DFT results

formula	space group	theory	result
GaAuTe2	Pna21	r2SCAN+rVV10	energy above hull 43 meV/atom; cohesive energy 3.18 eV/atom; states at Fermi level 0.002 per eV per atom; unenhanced Sommerfeld coefficient 0.016 mJ/(mol K²); density 7.34 g/cm³; formation energy with spin-orbit coupling -0.203 eV/atom
Ga5Pt4La2	Fmmm	r²SCAN	energy above hull 83 meV/atom; cohesive energy 5.01 eV/atom; states at Fermi level 0.31 per eV per atom; unenhanced Sommerfeld coefficient 8.0 mJ/(mol K²); density 10.96 g/cm³; formation energy with spin-orbit coupling -0.917 eV/atom
Cu3ZrMg	Cmcm	r²SCAN	energy above hull 83 meV/atom; cohesive energy 3.91 eV/atom; states at Fermi level 0.54 per eV per atom; unenhanced Sommerfeld coefficient 6.40 mJ/(mol K²); density 6.61 g/cm³
Pd2RhCr	P4/mmm	r²SCAN	energy above hull 74 meV/atom; cohesive energy 4.37 eV/atom; states at Fermi level 1.24 per eV per atom; unenhanced Sommerfeld coefficient 11.68 mJ/(mol K²); density 10.63 g/cm³
ScPd2F8	C2/m	r²SCAN	energy above hull 80 meV/atom; cohesive energy 4.14 eV/atom; states at Fermi level 0.10 per eV per atom; unenhanced Sommerfeld coefficient 2.8 mJ/(mol K²); density 4.61 g/cm³
Bi2RhSr	Immm	r2SCAN+rVV10	energy above hull 36 meV/atom; cohesive energy 3.79 eV/atom; states at Fermi level 0.48 per eV per atom; unenhanced Sommerfeld coefficient 4.56 mJ/(mol K²); density 9.33 g/cm³; formation energy with spin-orbit coupling -0.546 eV/atom
RhPdGa2	C2/m	r²SCAN	energy above hull 45 meV/atom; cohesive energy 4.45 eV/atom; states at Fermi level 0.34 per eV per atom; unenhanced Sommerfeld coefficient 3.20 mJ/(mol K²); density 10.27 g/cm³
ZnRuCoNb	F-43m	r²SCAN	energy above hull 25 meV/atom; cohesive energy 4.96 eV/atom; states at Fermi level 0.20 per eV per atom; unenhanced Sommerfeld coefficient 1.92 mJ/(mol K²); density 9.63 g/cm³
Ga2Zn3Sr3	Cmcm	r²SCAN	energy above hull 18 meV/atom; cohesive energy 2.29 eV/atom; states at Fermi level 0.49 per eV per atom; unenhanced Sommerfeld coefficient 9.28 mJ/(mol K²); density 4.89 g/cm³
Zn5Ag6Mg	Cmmm	r²SCAN	energy above hull 16 meV/atom; cohesive energy 2.25 eV/atom; states at Fermi level 0.23 per eV per atom; unenhanced Sommerfeld coefficient 6.5 mJ/(mol K²); density 8.72 g/cm³
Al3Cu2NiZr2Hf	Amm2	r²SCAN	energy above hull 0.0 meV/atom; cohesive energy 5.11 eV/atom; states at Fermi level 0.44 per eV per atom; unenhanced Sommerfeld coefficient 9.36 mJ/(mol K²); density 7.19 g/cm³; formation energy with spin-orbit coupling -0.562 eV/atom
HfMn6GaGe5	P6mm	r²SCAN	energy above hull 30 meV/atom; cohesive energy 3.94 eV/atom; states at Fermi level 0.31 per eV per atom; unenhanced Sommerfeld coefficient 9.6 mJ/(mol K²); density 8.51 g/cm³; formation energy with spin-orbit coupling -0.247 eV/atom
NaCuSe3	C2/c	r²SCAN	energy above hull 78 meV/atom; cohesive energy 2.93 eV/atom; states at Fermi level 0.30 per eV per atom; unenhanced Sommerfeld coefficient 3.55 mJ/(mol K²); density 4.57 g/cm³
Sn3Pt4CaBa2	P-4m2	r²SCAN	energy above hull 69 meV/atom; cohesive energy 4.75 eV/atom; states at Fermi level 0.61 per eV per atom; unenhanced Sommerfeld coefficient 14.4 mJ/(mol K²); density 9.66 g/cm³; formation energy with spin-orbit coupling -0.849 eV/atom
Pd9NbZr2	P4/mmm	r²SCAN	energy above hull 74 meV/atom; cohesive energy 5.20 eV/atom; states at Fermi level 0.49 per eV per atom; unenhanced Sommerfeld coefficient 13.8 mJ/(mol K²); density 10.8 g/cm³
CrWZr	Imma	r²SCAN	energy above hull 93 meV/atom; cohesive energy 5.69 eV/atom; states at Fermi level 0.52 per eV per atom; unenhanced Sommerfeld coefficient 3.66 mJ/(mol K²); density 10.57 g/cm³; formation energy with spin-orbit coupling 0.033 eV/atom
Co5Mn2V	I4/mmm	r²SCAN	energy above hull 39 meV/atom; cohesive energy 4.47 eV/atom; states at Fermi level 0.62 per eV per atom; unenhanced Sommerfeld coefficient 11.76 mJ/(mol K²); density 8.01 g/cm³
Cr3V	Immm	r²SCAN	energy above hull 31 meV/atom; cohesive energy 3.75 eV/atom; states at Fermi level 0.64 per eV per atom; unenhanced Sommerfeld coefficient 6.04 mJ/(mol K²); density 6.66 g/cm³
Hg2K2Br5	C2/m	r2SCAN+rVV10	energy above hull 103 meV/atom; cohesive energy 2.27 eV/atom; states at Fermi level 0.07 per eV per atom; unenhanced Sommerfeld coefficient 1.53 mJ/(mol K²); density 4.84 g/cm³; formation energy with spin-orbit coupling -1.071 eV/atom
Ba2Ga2Ge	C2/m	r²SCAN	energy above hull 77 meV/atom; cohesive energy 3.30 eV/atom; states at Fermi level 0.43 per eV per atom; unenhanced Sommerfeld coefficient 5.05 mJ/(mol K²); density 5.22 g/cm³
TiBa2As2	Ibam	r2SCAN+rVV10	energy above hull 92 meV/atom; cohesive energy 4.27 eV/atom; states at Fermi level 0.58 per eV per atom; unenhanced Sommerfeld coefficient 6.80 mJ/(mol K²); density 5.16 g/cm³
PaSc2Na3Te6	C2/m	r2SCAN+rVV10	energy above hull 20 meV/atom; cohesive energy 4.09 eV/atom; states at Fermi level 0.55 per eV per atom; unenhanced Sommerfeld coefficient 15.6 mJ/(mol K²); density 5.40 g/cm³; formation energy with spin-orbit coupling -1.272 eV/atom
Ga2Ca2Sr3	C2/m	r²SCAN	energy above hull 43 meV/atom; cohesive energy 2.46 eV/atom; states at Fermi level 0.62 per eV per atom; unenhanced Sommerfeld coefficient 10.15 mJ/(mol K²); density 3.07 g/cm³
KCoOsP2	I-4m2	r²SCAN	energy above hull 0.0 meV/atom; cohesive energy 4.66 eV/atom; states at Fermi level 0.33 per eV per atom; unenhanced Sommerfeld coefficient 3.90 mJ/(mol K²); density 6.06 g/cm³; formation energy with spin-orbit coupling -0.561 eV/atom
Rh3In	I4/mmm	r²SCAN	energy above hull 44 meV/atom; cohesive energy 4.89 eV/atom; states at Fermi level 0.79 per eV per atom; unenhanced Sommerfeld coefficient 7.48 mJ/(mol K²); density 11.67 g/cm³
Sr2Pd4In3Ga	P-4m2	r²SCAN	energy above hull 63 meV/atom; cohesive energy 3.68 eV/atom; states at Fermi level 0.47 per eV per atom; unenhanced Sommerfeld coefficient 11.1 mJ/(mol K²); density 7.42 g/cm³
γ-Zn11Ir2	-	r²SCAN	energy above hull 0.0 meV/atom; cohesive energy 2.57 eV/atom; states at Fermi level 0.29 per eV per atom; unenhanced Sommerfeld coefficient 8.8 mJ/(mol K²); density 9.99 g/cm³; formation energy with spin-orbit coupling -0.220 eV/atom
BiAu2Cu2	P4/mbm	r²SCAN	energy above hull 126 meV/atom; cohesive energy 3.30 eV/atom; states at Fermi level 0.27 per eV per atom; unenhanced Sommerfeld coefficient 3.20 mJ/(mol K²); density 13.92 g/cm³; formation energy with spin-orbit coupling 0.107 eV/atom
Sn2Au2Ba3	C2/m	r²SCAN	energy above hull 48 meV/atom; cohesive energy 3.57 eV/atom; states at Fermi level 0.56 per eV per atom; unenhanced Sommerfeld coefficient 9.17 mJ/(mol K²); density 7.08 g/cm³; formation energy with spin-orbit coupling -0.783 eV/atom
Bi2Pd9Zr	P4/mmm	r²SCAN	energy above hull 22 meV/atom; cohesive energy 4.35 eV/atom; states at Fermi level 0.63 per eV per atom; unenhanced Sommerfeld coefficient 17.9 mJ/(mol K²); density 12.06 g/cm³; formation energy with spin-orbit coupling -0.391 eV/atom
Sc2GeAs	R-3m	r²SCAN	energy above hull 127 meV/atom; cohesive energy 4.82 eV/atom; states at Fermi level 0.43 per eV per atom; unenhanced Sommerfeld coefficient 4.00 mJ/(mol K²); density 4.76 g/cm³
SnFe4Hf	F-43m	r²SCAN	energy above hull 14 meV/atom; cohesive energy 4.83 eV/atom; states at Fermi level 1.14 per eV per atom; unenhanced Sommerfeld coefficient 16.08 mJ/(mol K²); density 9.80 g/cm³; formation energy with spin-orbit coupling -0.120 eV/atom